tetragonal Tl$_{6}$VO$_{5}$ (I4mm) by DFT (r2SCAN) => magnetic moment per formula unit 0.00 μB
triclinic Ag$_{4}$PtSe$_{3}$ (P$\bar{1}$) by r²SCAN+rVV10 => magnetic moment per formula unit 0.00 μB
tetragonal SrFeSi$_{2}$O$_{6}$ (I4/m) by r²SCAN+U => magnetic moment per formula unit 0.00 μB
monoclinic Ca$_{3}$UTi$_{4}$O$_{12}$ (Pm) by r²SCAN+U => magnetic moment per formula unit 4.0 μB
Y2Ru2O7 (Fd-3m) by DFT (r2SCAN) (remark: the magnetic order is undecided) => magnetic moment per formula unit 0.00 μB
cubic TcSi (P2$_{1}$3) by revTPSS => magnetic moment per formula unit 0.00 μB
trigonal InMnGaF$_{6}$ (P312) by DFT (r2SCAN) => magnetic moment per formula unit 5.00 μB
tetragonal CsAlSi (P4/nmm) by r²SCAN+rVV10 => magnetic moment per formula unit 0.00 μB
triclinic AgCrF$_{3}$ (P$\bar{1}$) by r²SCAN+U => magnetic moment per formula unit 0.00 μB
orthorhombic La$_{4}$Mg$_{2}$PdGe$_{3}$ (Immm) by DFT (r2SCAN) => magnetic moment per formula unit 0.00 μB
monoclinic KHgBO$_{3}$ (C2/c) by DFT (PBEsol) => magnetic moment per formula unit 0.00 μB
orthorhombic Ag$_{2}$SiTe$_{2}$Se (Imm2) by r²SCAN+rVV10 => magnetic moment per formula unit 0.00 μB
La4Sb3O4 (Amm2) by r²SCAN+rVV10 => magnetic moment per formula unit 0.00 μB
hexagonal ZrCrAlC (P$\bar{6}$m2) by BEEF-vdW (remark: another spin order may be lower) => magnetic moment per formula unit 1.39 μB
NaPS2 (Cc) by hybrid DFT (HSE06) => magnetic moment per formula unit 0.00 μB
WMoCl4F2 (Cm) by r²SCAN+rVV10 => magnetic moment per formula unit 4.0 μB
orthorhombic SrFe$_{2}$O$_{3}$ (Cmmm) by revPBE (remark: another spin order may be lower) => magnetic moment per formula unit 6.18 μB
orthorhombic BeAl$_{2}$C$_{2}$ (Ibca) by HSEsol => magnetic moment per formula unit 0.00 μB
tetragonal ZnBr$_{2}$ (I$\bar{4}$2d) by DFT (r2SCAN) => magnetic moment per formula unit 0.00 μB
monoclinic CdMn$_{2}$Br$_{6}$ (C2/m) by r²SCAN+U+rVV10 => magnetic moment per formula unit 0.00 μB
tetragonal SrTe$_{2}$ (I4/mcm) by DFT (r2SCAN) => magnetic moment per formula unit 0.00 μB
rhombohedral Hf$_{4}$ZrN$_{5}$ (R3m) by DFT (r2SCAN) => magnetic moment per formula unit 0.00 μB
rhombohedral Hf$_{3}$Pb (R3m) by DFT (r2SCAN) => magnetic moment per formula unit 0.00 μB
trigonal Sr$_{3}$Fe$_{2}$SnO$_{9}$ (P$\bar{3}$m1) by hybrid DFT (HSE06) => magnetic moment per formula unit 8.00 μB
orthorhombic Sc$_{4}$GaS$_{2}$ (Cmcm) by DFT (r2SCAN) => magnetic moment per formula unit 0.00 μB
Co2Ge (Pnma) by vdW-DF2 => magnetic moment per formula unit 1.02 μB
tetragonal Ti$_{5}$MoGa$_{2}$H$_{2}$ (P4/mmm) by DFT (r2SCAN) => magnetic moment per formula unit 0.89 μB
Sr3V2O6 (I4/mmm) by BEEF-vdW (remark: another spin order may be lower) => magnetic moment per formula unit 3.60 μB
cubic As$_{2}$S$_{3}$ (I2$_{1}$3) by r²SCAN+rVV10 => magnetic moment per formula unit 0.00 μB
monoclinic Ni$_{2}$SiP$_{5}$ (C2/m) by DFT (r2SCAN) => magnetic moment per formula unit 0.00 μB
triclinic K$_{6}$Ti$_{2}$S$_{9}$ (P1) by r²SCAN+rVV10 => magnetic moment per formula unit 0.00 μB
Ti11ReB24 (R-3m) by DFT (r2SCAN) => magnetic moment per formula unit 0.00 μB